First-principles data

C26H30Cu2N4O10 in P-1 by r²SCAN+rVV10 => minimum nitrogen–hydrogen bond distance d_min 1.02 Å, minimum hydrogen–carbon bond distance d_min 1.08 Å, minimum carbon–oxygen bond distance d_min 1.23 Å, minimum nitrogen–carbon bond distance d_min 1.33 Å, shortest C–C distance 1.39 Å, minimum copper–oxygen bond distance d_min 1.96 Å
NaSr₂IO₆ in P2₁/c, monoclinic by r2SCAN => minimum iodine–oxygen bond distance d_min 1.88 Å, minimum sodium–oxygen bond distance d_min 2.28 Å, minimum strontium–oxygen bond distance d_min 2.54 Å
Ti5Ta2Nb2 in P-1 by r2SCAN => minimum tantalum–niobium bond distance d_min 2.75 Å, shortest Ti–Ti distance 2.77 Å
C₁₄H₁₈O₂ in P1̄, triclinic by r²SCAN+rVV10 => minimum carbon–hydrogen bond distance d_min 1.08 Å, minimum carbon–oxygen bond distance d_min 1.22 Å, shortest C–C distance 1.33 Å
RbTl₂AlF₆ in R3̄m, rhombohedral by r2SCAN => minimum aluminum–fluorine bond distance d_min 1.82 Å, minimum thallium–fluorine bond distance d_min 2.76 Å, minimum rubidium–fluorine bond distance d_min 2.77 Å
C₁₆H₈F₆O₆S₂ in P1̄, triclinic by r²SCAN+rVV10 => minimum carbon–hydrogen bond distance d_min 1.08 Å, minimum carbon–fluorine bond distance d_min 1.33 Å, shortest C–C distance 1.36 Å, minimum carbon–oxygen bond distance d_min 1.42 Å, minimum oxygen–sulfur bond distance d_min 1.42 Å
BaMn(SO₄)₂ in R3̄, rhombohedral by r²SCAN+U => minimum sulfur–oxygen bond distance d_min 1.48 Å, minimum manganese–oxygen bond distance d_min 2.19 Å, minimum barium–oxygen bond distance d_min 2.90 Å
MgMnSnCl₆ in P3̄1c, trigonal by r²SCAN+U+rVV10 => minimum magnesium–chlorine bond distance d_min 2.50 Å, minimum manganese–chlorine bond distance d_min 2.53 Å, minimum tin–chlorine bond distance d_min 2.85 Å
SrCd₃(CO₃)₄ in R32, rhombohedral by r2SCAN => minimum carbon–oxygen bond distance d_min 1.28 Å, minimum cadmium–oxygen bond distance d_min 2.24 Å, minimum strontium–oxygen bond distance d_min 2.52 Å
CoPt8 in I4/mmm by r2SCAN => shortest Pt–Pt distance 2.70 Å, minimum cobalt–platinum bond distance d_min 2.73 Å
Mn₅Rh₆Ga in Immm, orthorhombic by r2SCAN => minimum rhodium–gallium bond distance d_min 2.59 Å, minimum manganese–rhodium bond distance d_min 2.61 Å
Na₂Pa₂HfSe₆ in C2/m, monoclinic by r²SCAN+rVV10 => minimum hafnium–selenium bond distance d_min 2.72 Å, minimum protactinium–selenium bond distance d_min 2.86 Å, minimum sodium–selenium bond distance d_min 2.93 Å
TiRuOsGe in F-43m by r2SCAN => minimum ruthenium–germanium bond distance d_min 2.63 Å, minimum titanium–osmium bond distance d_min 2.63 Å, minimum titanium–ruthenium bond distance d_min 2.63 Å
Cu₂CoTeO₆ in C2/c, monoclinic by r²SCAN+U => minimum tellurium–oxygen bond distance d_min 1.90 Å, minimum copper–oxygen bond distance d_min 1.91 Å, minimum cobalt–oxygen bond distance d_min 2.02 Å
Ca₂Zn₃Sn₆ in Cmcm, orthorhombic by r2SCAN => minimum zinc–tin bond distance d_min 2.61 Å, minimum calcium–tin bond distance d_min 3.26 Å
Ca₃Au₄In₂Ga₂ in P3̄m1, trigonal by r2SCAN => minimum gold–gallium bond distance d_min 2.67 Å, minimum gold–indium bond distance d_min 2.80 Å, minimum calcium–gold bond distance d_min 2.99 Å